{"compound": "Ga9Co2Ba", "space_group": "P6/mmm", "method": "r2SCAN meta-GGA", "bare Drude plasma energy [eV]": 3.26, "smallest principal value of unscreened ħω_p [eV]": 2.93, "energy of the lowest plasmon mode [eV]": 13.47, "quasi-static Q_LSPR (−ε_1/ε_2) at 633 nm": 0.06, "fraction of incident sunlight absorbed by an opaque specimen [%]": 41, "luminous transmittance T_lum for a 10 nm thin film [%]": 15}
{"compound": "Rh7Y3Ge4", "space_group": "C2/m", "method": "r2SCAN meta-GGA", "bare Drude plasma energy [eV]": 2.47, "smallest principal value of unscreened ħω_p [eV]": 2.04, "energy of the lowest plasmon mode [eV]": 15.73, "quasi-static Q_LSPR (−ε_1/ε_2) at 633 nm": 0.02, "fraction of incident sunlight absorbed by an opaque specimen [%]": 42, "luminous transmittance T_lum for a 10 nm thin film [%]": 21}
{"compound": "ZrV5Mo6", "space_group": "Immm", "method": "r2SCAN meta-GGA", "bare Drude plasma energy [eV]": 6.48, "smallest principal value of unscreened ħω_p [eV]": 5.49, "energy of the lowest plasmon mode [eV]": 11.24, "quasi-static Q_LSPR (−ε_1/ε_2) at 633 nm": 0.08, "fraction of incident sunlight absorbed by an opaque specimen [%]": 32, "luminous transmittance T_lum for a 10 nm thin film [%]": 15}
{"compound": "AgPd5P", "space_group": "P4/mmm", "method": "r2SCAN meta-GGA", "bare Drude plasma energy [eV]": 4.99, "smallest principal value of unscreened ħω_p [eV]": 4.83, "quasi-static Q_LSPR (−ε_1/ε_2) at 633 nm": 0.26, "fraction of incident sunlight absorbed by an opaque specimen [%]": 38, "luminous transmittance T_lum for a 10 nm thin film [%]": 27, "bandwidth of hyperbolic dispersion [eV]": 0.00}
{"compound": "CsCl-type PdYb", "method": "r2SCAN meta-GGA", "bare Drude plasma energy [eV]": 3.83, "energy of the lowest plasmon mode [eV]": 10.93, "quasi-static Q_LSPR (−ε_1/ε_2) at 633 nm": 1.1, "fraction of incident sunlight absorbed by an opaque specimen [%]": 34, "luminous transmittance T_lum for a 10 nm thin film [%]": 41, "absorptive part ε_2 of the interband dielectric function averaged from 800 to 2500 nm": 41}
{"compound": "Zr6PtZn", "space_group": "I4/mmm", "method": "r2SCAN meta-GGA", "bare Drude plasma energy [eV]": 2.93, "smallest principal value of unscreened ħω_p [eV]": 2.68, "energy of the lowest plasmon mode [eV]": 16.20, "quasi-static Q_LSPR (−ε_1/ε_2) at 633 nm": 0.41, "fraction of incident sunlight absorbed by an opaque specimen [%]": 36, "luminous transmittance T_lum for a 10 nm thin film [%]": 22}
{"compound": "Nb2W6Mo3", "space_group": "C2/m", "method": "r2SCAN meta-GGA", "bare Drude plasma energy [eV]": 6.52, "smallest principal value of unscreened ħω_p [eV]": 5.93, "energy of the lowest plasmon mode [eV]": 15.35, "quasi-static Q_LSPR (−ε_1/ε_2) at 633 nm": 0.09, "fraction of incident sunlight absorbed by an opaque specimen [%]": 35, "luminous transmittance T_lum for a 10 nm thin film [%]": 17}
{"compound": "Sr2Cu3Ga4Ge", "space_group": "P-4m2", "method": "r2SCAN meta-GGA", "bare Drude plasma energy [eV]": 5.01, "smallest principal value of unscreened ħω_p [eV]": 3.58, "energy of the lowest plasmon mode [eV]": 13.04, "quasi-static Q_LSPR (−ε_1/ε_2) at 633 nm": 0.54, "fraction of incident sunlight absorbed by an opaque specimen [%]": 34, "luminous transmittance T_lum for a 10 nm thin film [%]": 29}
{"compound": "YRe2", "space_group": "P63/mmc", "method": "r2SCAN meta-GGA", "bare Drude plasma energy [eV]": 4.04, "smallest principal value of unscreened ħω_p [eV]": 3.83, "quasi-static Q_LSPR (−ε_1/ε_2) at 633 nm": 0.30, "fraction of incident sunlight absorbed by an opaque specimen [%]": 36, "luminous transmittance T_lum for a 10 nm thin film [%]": 18, "absorptive part ε_2 of the interband dielectric function averaged from 800 to 2500 nm": 56}
{"compound": "AuAgTi4", "space_group": "P4/mmm", "method": "r2SCAN meta-GGA", "bare Drude plasma energy [eV]": 3.67, "energy of the lowest plasmon mode [eV]": 12.25, "quasi-static Q_LSPR (−ε_1/ε_2) at 633 nm": 0.05, "fraction of incident sunlight absorbed by an opaque specimen [%]": 40, "luminous transmittance T_lum for a 10 nm thin film [%]": 16, "bandwidth of hyperbolic dispersion [eV]": 0.00}
{"compound": "Ga3Cu4Y2Si", "space_group": "P-4m2", "method": "r2SCAN meta-GGA", "bare Drude plasma energy [eV]": 5.62, "smallest principal value of unscreened ħω_p [eV]": 4.96, "energy of the lowest plasmon mode [eV]": 14.41, "quasi-static Q_LSPR (−ε_1/ε_2) at 633 nm": 0.44, "fraction of incident sunlight absorbed by an opaque specimen [%]": 37, "luminous transmittance T_lum for a 10 nm thin film [%]": 31}
{"compound": "Bi2IrMg8", "space_group": "C2/m", "method": "r2SCAN meta-GGA", "bare Drude plasma energy [eV]": 4.11, "smallest principal value of unscreened ħω_p [eV]": 3.16, "energy of the lowest plasmon mode [eV]": 12.33, "fraction of incident sunlight absorbed by an opaque specimen [%]": 39, "luminous transmittance T_lum for a 10 nm thin film [%]": 15, "bandwidth of hyperbolic dispersion [eV]": 0.00}
{"compound": "In2PtPdSr", "space_group": "P4/nmm", "method": "r2SCAN meta-GGA", "bare Drude plasma energy [eV]": 4.77, "smallest principal value of unscreened ħω_p [eV]": 3.57, "energy of the lowest plasmon mode [eV]": 10.56, "quasi-static Q_LSPR (−ε_1/ε_2) at 633 nm": 0.83, "fraction of incident sunlight absorbed by an opaque specimen [%]": 32, "luminous transmittance T_lum for a 10 nm thin film [%]": 39}
{"compound": "Al5Pt3Ba", "space_group": "Cmcm", "method": "r2SCAN meta-GGA", "bare Drude plasma energy [eV]": 4.38, "smallest principal value of unscreened ħω_p [eV]": 2.40, "energy of the lowest plasmon mode [eV]": 13.09, "quasi-static Q_LSPR (−ε_1/ε_2) at 633 nm": 0.80, "fraction of incident sunlight absorbed by an opaque specimen [%]": 38, "luminous transmittance T_lum for a 10 nm thin film [%]": 42}
{"compound": "Bi2AuSb2", "space_group": "C2/m", "method": "r2SCAN+rVV10", "bare Drude plasma energy [eV]": 8.11, "smallest principal value of unscreened ħω_p [eV]": 7.42, "energy of the lowest plasmon mode [eV]": 15.05, "quasi-static Q_LSPR (−ε_1/ε_2) at 633 nm": 2.9, "fraction of incident sunlight absorbed by an opaque specimen [%]": 10, "luminous transmittance T_lum for a 10 nm thin film [%]": 19}
{"compound": "ZnRuNiMn", "space_group": "P4mm", "method": "r2SCAN meta-GGA", "bare Drude plasma energy [eV]": 3.90, "smallest principal value of unscreened ħω_p [eV]": 2.95, "energy of the lowest plasmon mode [eV]": 13.24, "fraction of incident sunlight absorbed by an opaque specimen [%]": 41, "luminous transmittance T_lum for a 10 nm thin film [%]": 17, "bandwidth of hyperbolic dispersion [eV]": 0.00}
{"compound": "Mg5Ag4", "space_group": "P63/mcm", "method": "r2SCAN meta-GGA", "bare Drude plasma energy [eV]": 5.42, "smallest principal value of unscreened ħω_p [eV]": 5.34, "energy of the lowest plasmon mode [eV]": 8.72, "quasi-static Q_LSPR (−ε_1/ε_2) at 633 nm": 1.7, "fraction of incident sunlight absorbed by an opaque specimen [%]": 18, "luminous transmittance T_lum for a 10 nm thin film [%]": 24}
{"compound": "Ga3Zn3Mg10", "space_group": "P-62m", "method": "r2SCAN meta-GGA", "bare Drude plasma energy [eV]": 4.80, "smallest principal value of unscreened ħω_p [eV]": 4.65, "energy of the lowest plasmon mode [eV]": 12.19, "quasi-static Q_LSPR (−ε_1/ε_2) at 633 nm": 1.2, "fraction of incident sunlight absorbed by an opaque specimen [%]": 18, "luminous transmittance T_lum for a 10 nm thin film [%]": 15}
{"compound": "Mn4Cr3V", "space_group": "Pmmm", "method": "r2SCAN meta-GGA", "bare Drude plasma energy [eV]": 4.37, "smallest principal value of unscreened ħω_p [eV]": 3.89, "energy of the lowest plasmon mode [eV]": 15.22, "fraction of incident sunlight absorbed by an opaque specimen [%]": 50, "luminous transmittance T_lum for a 10 nm thin film [%]": 29, "bandwidth of hyperbolic dispersion [eV]": 0.00}
{"compound": "Zn2Mg6Ba", "space_group": "P4/mmm", "method": "r2SCAN meta-GGA", "bare Drude plasma energy [eV]": 5.49, "smallest principal value of unscreened ħω_p [eV]": 4.80, "energy of the lowest plasmon mode [eV]": 10.48, "quasi-static Q_LSPR (−ε_1/ε_2) at 633 nm": 0.87, "fraction of incident sunlight absorbed by an opaque specimen [%]": 22, "luminous transmittance T_lum for a 10 nm thin film [%]": 21}
{"compound": "PtPd5Mg2", "space_group": "Pbam", "method": "r2SCAN meta-GGA", "bare Drude plasma energy [eV]": 5.07, "smallest principal value of unscreened ħω_p [eV]": 4.80, "quasi-static Q_LSPR (−ε_1/ε_2) at 633 nm": 0.38, "fraction of incident sunlight absorbed by an opaque specimen [%]": 31, "luminous transmittance T_lum for a 10 nm thin film [%]": 25, "bandwidth of hyperbolic dispersion [eV]": 0.00}
{"compound": "In5Mg6Sb", "space_group": "P2/m", "method": "r2SCAN meta-GGA", "bare Drude plasma energy [eV]": 7.30, "smallest principal value of unscreened ħω_p [eV]": 6.83, "energy of the lowest plasmon mode [eV]": 11.93, "quasi-static Q_LSPR (−ε_1/ε_2) at 633 nm": 0.86, "fraction of incident sunlight absorbed by an opaque specimen [%]": 18, "luminous transmittance T_lum for a 10 nm thin film [%]": 15}
{"compound": "CuPt2Ba", "space_group": "R-3m", "method": "r2SCAN meta-GGA", "bare Drude plasma energy [eV]": 5.02, "smallest principal value of unscreened ħω_p [eV]": 2.21, "energy of the lowest plasmon mode [eV]": 21.00, "quasi-static Q_LSPR (−ε_1/ε_2) at 633 nm": 0.06, "fraction of incident sunlight absorbed by an opaque specimen [%]": 47}
{"compound": "YNi2IrB", "space_group": "P4/mmm", "method": "r2SCAN meta-GGA", "bare Drude plasma energy [eV]": 3.71, "smallest principal value of unscreened ħω_p [eV]": 3.57, "energy of the lowest plasmon mode [eV]": 14.55, "fraction of incident sunlight absorbed by an opaque specimen [%]": 48, "luminous transmittance T_lum for a 10 nm thin film [%]": 23, "bandwidth of hyperbolic dispersion [eV]": 0.00}